Simulation summary

Lu4Hf3O12 (space group P-1, no. 2), Zr atom occupying a Lu lattice site (ZrLu), site 2i at 0.39 0.7 0.87 by r²SCAN with HSE06 band edges (remark: further charges may be stable) -> zero-phonon line for hole capture in charge state -1 5.19 eV, relaxation energy E_rel (hole capture, initial charge -1) 1.63 eV, mean phonon energy ħω for hole capture at q = -1 42 meV, classical barrier for nonradiative hole capture in charge state -1 1.94 eV, luminescence peak if a centre of charge -1 captures a hole radiatively 3.56 eV, PL band width W(300 K) for hole capture by the -1 state 0.75 eV
CaSiN2 (space group Pbca), Si on N's site, site 8c at 0.15 0.72 0.04 by r²SCAN with HSE06 band edges (remark: further charges may be stable) -> zero-phonon line for hole capture in charge state -1 2.42 eV, relaxation energy E_rel (hole capture, initial charge -1) 0.72 eV, mean phonon energy ħω for hole capture at q = -1 66 meV, lower bound on the electron–phonon coupling strength (Huang–Rhys S) for hole capture at defect charge -1 11.0, luminescence peak if a centre of charge -1 captures a hole radiatively 1.69 eV
Cs3LiTi7O16 (space group P1, no. 1), Ba atom occupying a Cs lattice site (BaCs), site 1a at 0.69 0.32 1.02 by r²SCAN with HSE06 band edges (remark: further charges may be stable) -> zero-phonon line for hole capture in charge state 0 3.85 eV, relaxation energy E_rel (hole capture, initial charge 0) 0.94 eV, mean phonon energy ħω for hole capture at q = 0 75 meV, lower bound on the electron–phonon coupling strength (Huang–Rhys S) for hole capture at defect charge 0 12.5, classical barrier for nonradiative hole capture in charge state 0 2.25 eV, luminescence peak if a centre of charge 0 captures a hole radiatively 2.91 eV
Ba4B2ON4 (space group Cmce, no. 64), O vacancy defect (VO) by r²SCAN with HSE06 band edges (remark: further charges may be stable) -> ZPL energy for electron capture by the +2 charge state 2.16 eV, Franck–Condon relaxation energy on electron trapping by the +2 charge state 0.62 eV, average phonon energy ⟨ħω⟩ for electron trapping at a defect of charge +2 42 meV, lower bound to the Huang-Rhys S factor for electron capture at a centre in charge state +2 14.6, classical barrier for nonradiative electron capture in the +2 charge state 0.96 eV, free-to-bound emission peak (radiative electron capture, initial q = +2) 1.54 eV
ordered ZnSe0.25S0.75 (space group P-43m, no. 215), Zn vacancy defect (VZn) by DFT-HSE06 (remark: further charges may be stable) -> ZPL energy for electron capture by the -1 charge state 2.06 eV, Franck–Condon relaxation energy on electron trapping by the -1 charge state 0.38 eV, average phonon energy ⟨ħω⟩ for electron trapping at a defect of charge -1 24 meV, lower bound to the Huang-Rhys S factor for electron capture at a centre in charge state -1 15.7, classical barrier for nonradiative electron capture in the -1 charge state 1.88 eV, free-to-bound emission peak (radiative electron capture, initial q = -1) 1.68 eV
CdGa4P4S (space group R3m, no. 160), Cd vacancy defect (VCd) by r²SCAN with HSE06 band edges (remark: further charges may be stable) -> ZPL energy for electron capture by the -1 charge state 1.56 eV, Franck–Condon relaxation energy on electron trapping by the -1 charge state 0.41 eV, average phonon energy ⟨ħω⟩ for electron trapping at a defect of charge -1 21 meV, lower bound to the Huang-Rhys S factor for electron capture at a centre in charge state -1 19.0, classical barrier for nonradiative electron capture in the -1 charge state 0.82 eV, free-to-bound emission peak (radiative electron capture, initial q = -1) 1.16 eV
BaTi4O9 (space group Pmmn), F on O's site, site 4e at 0.25 0.6 0.94 by r²SCAN with HSE06 band edges (remark: further charges may be stable) -> zero-phonon line for hole capture in charge state 0 3.78 eV, relaxation energy E_rel (hole capture, initial charge 0) 0.84 eV, mean phonon energy ħω for hole capture at q = 0 84 meV, lower bound on the electron–phonon coupling strength (Huang–Rhys S) for hole capture at defect charge 0 10.0, classical barrier for nonradiative hole capture in charge state 0 2.57 eV, luminescence peak if a centre of charge 0 captures a hole radiatively 2.94 eV
rutile TiO2 (space group P42/mnm), Ta on Ti's site by r²SCAN with HSE06 band edges (remark: further charges may be stable) -> zero-phonon line for hole capture in charge state 0 3.22 eV, relaxation energy E_rel (hole capture, initial charge 0) 0.64 eV, mean phonon energy ħω for hole capture at q = 0 83 meV, lower bound on the electron–phonon coupling strength (Huang–Rhys S) for hole capture at defect charge 0 7.7, classical barrier for nonradiative hole capture in charge state 0 2.61 eV, luminescence peak if a centre of charge 0 captures a hole radiatively 2.58 eV
TeO2 (space group Fdd2, no. 43), C atom occupying an O lattice site (CO) by r²SCAN with HSE06 band edges -> ZPL energy for electron capture by the +1 charge state 2.35 eV, Franck–Condon relaxation energy on electron trapping by the +1 charge state 0.66 eV, average phonon energy ⟨ħω⟩ for electron trapping at a defect of charge +1 56 meV, classical barrier for nonradiative electron capture in the +1 charge state 1.08 eV, free-to-bound emission peak (radiative electron capture, initial q = +1) 1.69 eV, emission bandwidth at 300 K for electron capture by a center of charge +1 0.51 eV
TiAs2O7 (space group C2/c, no. 15), vanadium atom occupying a Ti lattice site by r²SCAN with HSE06 band edges -> ZPL energy for electron capture by the +1 charge state 2.34 eV, Franck–Condon relaxation energy on electron trapping by the +1 charge state 0.75 eV, average phonon energy ⟨ħω⟩ for electron trapping at a defect of charge +1 96 meV, lower bound to the Huang-Rhys S factor for electron capture at a centre in charge state +1 7.8, classical barrier for nonradiative electron capture in the +1 charge state 0.84 eV, free-to-bound emission peak (radiative electron capture, initial q = +1) 1.59 eV
ordered Ge0.25Si0.75O2 (space group P3221, no. 154), F atom occupying an O lattice site (FO), site 6c at 0.06 0.85 0.56 by r²SCAN with HSE06 band edges (remark: further charges may be stable) -> zero-phonon line for hole capture in charge state -1 4.21 eV, relaxation energy E_rel (hole capture, initial charge -1) 2.36 eV, mean phonon energy ħω for hole capture at q = -1 50 meV, lower bound on the electron–phonon coupling strength (Huang–Rhys S) for hole capture at defect charge -1 47.3, classical barrier for nonradiative hole capture in charge state -1 0.37 eV, luminescence peak if a centre of charge -1 captures a hole radiatively 1.86 eV
La3Mo4O16F (space group P-1, no. 2), F vacancy defect (VF) by r²SCAN with HSE06 band edges -> zero-phonon line for hole capture in charge state 0 4.20 eV, relaxation energy E_rel (hole capture, initial charge 0) 1.27 eV, mean phonon energy ħω for hole capture at q = 0 72 meV, lower bound on the electron–phonon coupling strength (Huang–Rhys S) for hole capture at defect charge 0 17.7, classical barrier for nonradiative hole capture in charge state 0 1.68 eV, luminescence peak if a centre of charge 0 captures a hole radiatively 2.93 eV
pseudowollastonite-type BaGeO3 (space group C2/c, no. 15), Cl atom occupying an O lattice site (ClO), site 8f at 0.22 0.41 0.39 by r²SCAN with HSE06 band edges -> zero-phonon line for hole capture in charge state -1 2.90 eV, relaxation energy E_rel (hole capture, initial charge -1) 1.34 eV, mean phonon energy ħω for hole capture at q = -1 45 meV, lower bound on the electron–phonon coupling strength (Huang–Rhys S) for hole capture at defect charge -1 29.8, classical barrier for nonradiative hole capture in charge state -1 0.45 eV, luminescence peak if a centre of charge -1 captures a hole radiatively 1.56 eV
cubic Y2O3, B atom occupying an Y lattice site (BY), site 8a at 0 0 0 by r²SCAN with HSE06 band edges (remark: further charges may be stable) -> ZPL energy for electron capture by the +1 charge state 4.28 eV, Franck–Condon relaxation energy on electron trapping by the +1 charge state 1.12 eV, average phonon energy ⟨ħω⟩ for electron trapping at a defect of charge +1 49 meV, lower bound to the Huang-Rhys S factor for electron capture at a centre in charge state +1 22.7, classical barrier for nonradiative electron capture in the +1 charge state 2.22 eV, free-to-bound emission peak (radiative electron capture, initial q = +1) 3.16 eV
ZrO2 (space group P42/nmc, no. 137), Fe atom occupying a Zr lattice site (FeZr) by r²SCAN with HSE06 band edges (remark: further charges may be stable) -> zero-phonon line for hole capture in charge state -2 3.83 eV, relaxation energy E_rel (hole capture, initial charge -2) 0.88 eV, mean phonon energy ħω for hole capture at q = -2 62 meV, lower bound on the electron–phonon coupling strength (Huang–Rhys S) for hole capture at defect charge -2 14.3, classical barrier for nonradiative hole capture in charge state -2 2.45 eV, luminescence peak if a centre of charge -2 captures a hole radiatively 2.95 eV
TaI2Cl3 (space group P-1, no. 2), interstitial H (H_i) by r²SCAN+rVV10 with HSE06 band edges -> zero-phonon line for hole capture in charge state 0 1.46 eV, relaxation energy E_rel (hole capture, initial charge 0) 0.37 eV, mean phonon energy ħω for hole capture at q = 0 40 meV, classical barrier for nonradiative hole capture in charge state 0 0.81 eV, luminescence peak if a centre of charge 0 captures a hole radiatively 1.09 eV, PL band width W(300 K) for hole capture by the 0 state 0.36 eV
pyrite-type MgTe2, interstitial H (H_i) by r²SCAN+rVV10 with HSE06 band edges -> zero-phonon line for hole capture in charge state 0 0.99 eV, relaxation energy E_rel (hole capture, initial charge 0) 0.95 eV
Sr3GaN3 (space group P63/m, no. 176), N vacancy defect (VN) by r²SCAN with HSE06 band edges (remark: further charges may be stable) -> ZPL energy for electron capture by the +2 charge state 0.89 eV, Franck–Condon relaxation energy on electron trapping by the +2 charge state 0.40 eV, average phonon energy ⟨ħω⟩ for electron trapping at a defect of charge +2 39 meV, lower bound to the Huang-Rhys S factor for electron capture at a centre in charge state +2 10.3, classical barrier for nonradiative electron capture in the +2 charge state 0.15 eV, free-to-bound emission peak (radiative electron capture, initial q = +2) 0.49 eV
LiGeSe2 (space group P-1), Ge vacancy, site 2i at 0.07 0.62 0.95 by r²SCAN with HSE06 band edges (remark: further charges may be stable) -> ZPL energy for electron capture by the -1 charge state 1.16 eV, Franck–Condon relaxation energy on electron trapping by the -1 charge state 1.23 eV, average phonon energy ⟨ħω⟩ for electron trapping at a defect of charge -1 17 meV, lower bound to the Huang-Rhys S factor for electron capture at a centre in charge state -1 73.2, classical barrier for nonradiative electron capture in the -1 charge state 0.00 eV
Sn(PF6)F (space group P1, no. 1), Cl atom occupying a F lattice site (ClF), site 1a at 0.54 0.92 0.87 by r²SCAN+rVV10 with HSE06 band edges -> ZPL energy for electron capture by the +1 charge state 4.34 eV, Franck–Condon relaxation energy on electron trapping by the +1 charge state 1.73 eV, average phonon energy ⟨ħω⟩ for electron trapping at a defect of charge +1 47 meV, lower bound to the Huang-Rhys S factor for electron capture at a centre in charge state +1 37.0, classical barrier for nonradiative electron capture in the +1 charge state 0.99 eV, free-to-bound emission peak (radiative electron capture, initial q = +1) 2.61 eV
Ca2LaNbO6 (space group R3, no. 146), Ti atom occupying a Nb lattice site (TiNb) by r²SCAN with HSE06 band edges -> ZPL energy for electron capture by the 0 charge state 3.98 eV, Franck–Condon relaxation energy on electron trapping by the 0 charge state 1.25 eV, average phonon energy ⟨ħω⟩ for electron trapping at a defect of charge 0 60 meV, lower bound to the Huang-Rhys S factor for electron capture at a centre in charge state 0 20.9, classical barrier for nonradiative electron capture in the 0 charge state 1.49 eV, free-to-bound emission peak (radiative electron capture, initial q = 0) 2.73 eV
C18H15CrNO3 (space group P-1, no. 2), Cr vacancy defect (VCr) by r²SCAN+rVV10 with HSE06 band edges -> ZPL energy for electron capture by the 0 charge state 2.36 eV, Franck–Condon relaxation energy on electron trapping by the 0 charge state 1.45 eV, average phonon energy ⟨ħω⟩ for electron trapping at a defect of charge 0 100 meV, classical barrier for nonradiative electron capture in the 0 charge state 0.14 eV
C8H7KO2S (space group P21/c, no. 14), S vacancy defect (VS) by r²SCAN+rVV10 with HSE06 band edges -> ZPL energy for electron capture by the +1 charge state 2.61 eV, Franck–Condon relaxation energy on electron trapping by the +1 charge state 1.17 eV, free-to-bound emission peak (radiative electron capture, initial q = +1) 1.44 eV, emission bandwidth at 300 K for electron capture by a center of charge +1 0.66 eV
double perovskite Ca3WO6, native O interstitial (O_i) by r²SCAN with HSE06 band edges (remark: further charges may be stable) -> zero-phonon line for hole capture in charge state -2 2.88 eV, relaxation energy E_rel (hole capture, initial charge -2) 1.24 eV, luminescence peak if a centre of charge -2 captures a hole radiatively 1.65 eV, PL band width W(300 K) for hole capture by the -2 state 0.66 eV